We ran r2SCAN+rVV10 on LiInTe2 (P3m1) and found that its frequency of the lowest-lying optical mode is 44 1/cm and its ω_max(Γ) with LO–TO splitting is 369 1/cm.
When IrCo2Si6 (Immm, #71) is calculated with DFT (PBEsol) (remark: doubtful: it includes the strain energy of another functional's geometry), the formation energy from the elements is -0.56 eV/atom.
When GaIn3N4 (R-3m, #166) is calculated with PET-MAD-S 1.6 (machine-learned potential), the cell volume per atom is 11.8 Å³ per atom.
We ran r2SCAN meta-GGA on Zr2WNi9 (P-4m2, #115) and found that its largest site-resolved magnetic moment is 0.65 Bohr magnetons, its magnetization is 0.23 T, its unsigned degree of spin polarisation at E_F is 7 % and its lowest energy among non-FM spin configurations, referenced to FM is 87 meV per magnetic atom.
We ran r2SCAN+U on Ca5Mn3O8 (F222) and found that its formation energy from the elements is -2.77 eV/atom.
We ran r2SCAN+D3(BJ) on a sheet of InGa3Se4 (Cm) (2 layers) and found that its energy of cleavage is 0.26 J/m2.
When RbSeO2F (Ama2) is calculated with r2SCAN meta-GGA, the cell volume per atom is 20.4 Å³ per atom.
We ran PBE+D3(BJ) on a 2D sheet of ZrSnS2Se2 (Pm, #6) (2L) and found that its energy of cleavage is 0.37 J/m2.